P-3m1 Sc2C(01-11) on Pmn21 AgCd2GaS4(100) by r²SCAN+rVV10 -> minimum interfacial distance 1.97 angstrom, interface dipole potential -1.24 eV